compound  symmetry  case  functional  result
Pd₃S₂Tl₂  R3̄m  neutral sulfur vacancy defect, 28-atom cell, from the pure elements  r2SCAN meta-GGA  formation energy E_f 2.2 eV
C12H16MoO6S4  P-1  -  r2SCAN+rVV10  energy above the ground-state hull 285 meV atom⁻¹; atomization energy per atom 4.56 eV atom⁻¹; crystal density 2.01 g cm⁻³
C₄H₅AgN₄S₂  P1̄  -  r2SCAN+rVV10  conduction-band effective mass 3.20 m_0
hexagonal La2O3  P-3m1  Hf on La's site next to a vacancy of O  PBE0  (+3/+2) level relative to the valence band maximum 4.45 eV; (+2/+1) level relative to the valence band maximum 4.57 eV